Task: estimate the rev-vdW-DF2 result for Lu₃C₂ [#164].
Answer: electronic density of states near the Fermi level (within about 0.2 eV) 0.549 states/eV per atom

Q: What does optPBE-vdW give for ZnSbAs [P3m1] (-4.5% biaxial strain in the (0001) plane, other dimensions held)?
A: The electronic density of states near the Fermi level (within about 0.2 eV) is 0.358 states/eV per atom, the Fermi velocity averaged over the Fermi surface is 9.753 10⁵ m/s, the strain energy Es is 38.40 meV/atom and the mean in-plane normal stress in the tension-positive convention is -6.630 GPa.

Task: estimate the vdW-DF-cx result for Pt2Mo-type MoNi₂ [#71].
Answer: electronic density of states near the Fermi level (within about 0.2 eV) 0.722 states/eV per atom and Fermi velocity averaged over the Fermi surface 3.827 10⁵ m/s

Q: What does vdW-DF2 give for Ni5GeSi [P4/mmm]?
A: The electronic density of states near the Fermi level (within about 0.2 eV) is 0.244 states/eV per atom.

Q: What does r2SCAN meta-GGA give for Ag₅Al [#123] (+1.5% uniaxial strain along [100])?
A: The electronic density of states near the Fermi level (within about 0.2 eV) is 0.273 states/eV per atom, the strain energy Es is 1.083 meV/atom and the tension-positive uniaxial stress is 0.788 GPa.

Task: estimate the DFT (PBEsol) result for ErAgPb [P-62m].
Answer: electronic density of states near the Fermi level (within about 0.2 eV) 2.778 states/eV per atom, spin polarization ratio near the Fermi energy -85.14 % and maximum site-projected spin moment 2.467 Bohr magnetons

Task: estimate the rev-vdW-DF2 result for WPt₃ [#194].
Answer: electronic density of states near the Fermi level (within about 0.2 eV) 0.607 states/eV per atom

Q: What does HSE06 hybrid DFT give for La₃In₂Ga [#164] (+1.5% uniaxial strain along [11-20])?
A: The electronic density of states near the Fermi level (within about 0.2 eV) is 0.344 states/eV per atom, the strain energy Es is 1.446 meV/atom and the tension-positive uniaxial stress is 1.003 GPa.

Q: What does WC give for Ta2W3Mn [R-3m]?
A: The electronic density of states near the Fermi level (within about 0.2 eV) is 1.018 states/eV per atom, the spin polarization ratio near the Fermi energy is 27.84 % and the maximum site-projected spin moment is 1.344 Bohr magnetons.

Task: estimate the SCAN+rVV10 result for a (0001)-oriented slab of Ca₃Mg₄Y₂ (about 10 Å thick (on the ordered crystal's own axes), with Sr for the outermost Ca).
Answer: electronic density of states near the Fermi level (within about 0.2 eV) 1.018 states/eV per atom

Task: estimate the DFT-LDA result for Sc3NiCu2 [Cmmm] (at 2 GPa).
Answer: electronic density of states near the Fermi level (within about 0.2 eV) 0.707 states/eV per atom

Q: What does DFT-LDA give for Ta₄Co₅ [#139]?
A: The electronic density of states near the Fermi level (within about 0.2 eV) is 1.009 states/eV per atom.

Task: estimate the DFT (PBEsol) result for CrAl [#129].
Answer: electronic density of states near the Fermi level (within about 0.2 eV) 0.532 states/eV per atom, Fermi velocity averaged over the Fermi surface 3.408 10⁵ m/s, modulus of rigidity (Hill average) 107.8 GPa, modulus of elasticity (Hill average) 266.1 GPa, c11 308.2 GPa and c12 103.2 GPa

Task: estimate the vdW-DF3-opt2 result for NaLa₂Se₃ [#164].
Answer: electronic density of states near the Fermi level (within about 0.2 eV) 0.308 states/eV per atom

Q: What does DFT (PBEsol) give for Ba5O4 [I4/m]?
A: The electronic density of states near the Fermi level (within about 0.2 eV) is 0.338 states/eV per atom, the modulus of rigidity (Hill average) is 28.95 GPa, the modulus of elasticity (Hill average) is 72.81 GPa, the c11 is 86.01 GPa, the c12 is 28.50 GPa and the c13 is 32.19 GPa.

Q: What does LAK give for La3BiSe2 [P-3m1]?
A: The electronic density of states near the Fermi level (within about 0.2 eV) is 0.469 states/eV per atom.

Task: estimate the HSE06 hybrid DFT result for ZrTa₂C [#65].
Answer: electronic density of states near the Fermi level (within about 0.2 eV) 0.437 states/eV per atom and Fermi velocity averaged over the Fermi surface 4.774 10⁵ m/s

Task: estimate the MS-B86bl result for Au₄Cu₃Hg [#139] (remark: doubtful).
Answer: electronic density of states near the Fermi level (within about 0.2 eV) 0.335 states/eV per atom

Q: What does HSE06 hybrid DFT give for Cu₇Si [#225] (+1% uniaxial strain along [110])?
A: The electronic density of states near the Fermi level (within about 0.2 eV) is 0.225 states/eV per atom, the strain energy Es is 0.587 meV/atom and the tension-positive uniaxial stress is 1.514 GPa.

Task: estimate the HSE12 result for the Sc₃RhGa₃Si₂ (10-10) surface [#189] (5.7 Å film).
Answer: electronic density of states near the Fermi level (within about 0.2 eV) 0.395 states/eV per atom

Q: What does r²SCAN+rVV10 give for Au₂In [#227] (remark: doubtful)?
A: The electronic density of states near the Fermi level (within about 0.2 eV) is 0.416 states/eV per atom.

Task: estimate the PBEsol+SOC result for Ca₂MnO₃ [#71].
Answer: electronic density of states near the Fermi level (within about 0.2 eV) 0.165 states/eV per atom, maximum site-projected spin moment 3.017 Bohr magnetons and maximum absolute m_orb over all atomic sites 0.027 Bohr magnetons

Q: What does WC give for PuMn₂ [#227]?
A: The electronic density of states near the Fermi level (within about 0.2 eV) is 2.847 states/eV per atom.

Q: What does r2SCAN meta-GGA give for Al₅NAs₂Sb₂ [#8] (at 1 GPa)?
A: The electronic density of states near the Fermi level (within about 0.2 eV) is 0.065 states/eV per atom.

Task: estimate the rVV10 result for Na₂IrNi [#160].
Answer: electronic density of states near the Fermi level (within about 0.2 eV) 0.926 states/eV per atom, Fermi velocity averaged over the Fermi surface 1.714 10⁵ m/s, spin polarization ratio near the Fermi energy -66.27 % and maximum site-projected spin moment 0.608 Bohr magnetons

Q: What does v2-sregTM give for TiMnCo₆ [#123] (+1.5% biaxial strain in the (001) plane, other dimensions held)?
A: The electronic density of states near the Fermi level (within about 0.2 eV) is 1.391 states/eV per atom, the spin polarization ratio near the Fermi energy is -4.77 % and the maximum site-projected spin moment is 2.248 Bohr magnetons.

Q: What does SCAN give for fcc calcium metal [#225]?
A: The electronic density of states near the Fermi level (within about 0.2 eV) is 1.161 states/eV per atom, the Fermi velocity averaged over the Fermi surface is 4.432 10⁵ m/s, the Drude plasma energy ħω_p averaged over directions is 4.618 eV and the directionally averaged resistivity–mean free path product is 12.73 10⁻¹⁶ Ω m².

Task: estimate the DFT (PBEsol) result for La₂Ru₄ZnGe₃ [#115].
Answer: electronic density of states near the Fermi level (within about 0.2 eV) 0.507 states/eV per atom

Q: What does DFT-LDA give for YZrB₄ [#191]?
A: The electronic density of states near the Fermi level (within about 0.2 eV) is 0.233 states/eV per atom, the modulus of rigidity (Hill average) is 210.5 GPa, the modulus of elasticity (Hill average) is 478.1 GPa, the c11 is 509.5 GPa, the c12 is 48.58 GPa and the c13 is 110.2 GPa.

Q: What does r2SCAN meta-GGA give for TiCoGe [#189] (+1.2% biaxial strain in the (0001) plane) (remark: doubtful: the cells may be in different spin or electronic states, so their differences needn't come from the stated change)?
A: The electronic density of states near the Fermi level (within about 0.2 eV) is 0.500 states/eV per atom, the spin polarization ratio near the Fermi energy is -29.92 %, the maximum site-projected spin moment is 1.141 Bohr magnetons, the strain energy Es is -4.743 meV/atom and the mean in-plane normal stress in the tension-positive convention is -2.679 GPa.

Task: estimate the DFT (PBEsol) result for Ca₄Ga₃Ge [#25] (on the lattice of Sr4Ga3Ge).
Answer: electronic density of states near the Fermi level (within about 0.2 eV) 0.633 states/eV per atom

Q: What does DFT (PBEsol) give for AuPbBi [P3m1] (+1% biaxial strain in the (0001) plane)?
A: The electronic density of states near the Fermi level (within about 0.2 eV) is 0.447 states/eV per atom, the Fermi velocity averaged over the Fermi surface is 9.196 10⁵ m/s, the strain energy Es is 0.278 meV/atom and the mean in-plane normal stress in the tension-positive convention is 0.322 GPa.